Calculated properties

At the r²SCAN+rVV10 level, ScIr3B [Pm-3m] shows a volume of the unit cell of 69.20 Å³ and a number of atoms in the cell of 5.
According to r²SCAN+rVV10, tetragonal PbTiO3 [P4mm] has a volume of the unit cell of 62.65 Å³, a number of atoms in the cell of 5 and a volume per atom of 12.53 Å³.
At the PET-OMAD-S (machine-learned potential) level, MgPb₄S₄Se₂Sn [Pm] shows a volume of the unit cell of 298.9 Å³, a number of atoms in the cell of 12 and a volume per atom of 24.91 Å³.
At the LAK level, alpha-gallium fluoride shows a volume of the unit cell (hexagonal axes, Z = 6) of 277.2 Å³ and a volume per atom of 11.55 Å³.
At the MACE-MPA-0 (machine-learned potential) level, AgCo₃NbNi [R3m] shows a volume of the unit cell (hexagonal axes, Z = 3) of 231.1 Å³.
According to MACE-MPA-0+D3(BJ) (machine-learned potential), GeZr2O6 [C2] has a volume of the unit cell (Z = 2) of 308.2 Å³.
According to DFT-PBE, Cd4TeSe3 [P-43m] has a volume of the unit cell of 251.2 Å³ and a number of formula units Z of 1.
According to DFT-PBEsol, MgSSeZn [R3m] has a volume of the unit cell (hexagonal axes) of 269.6 Å³ and a number of formula units Z of 3.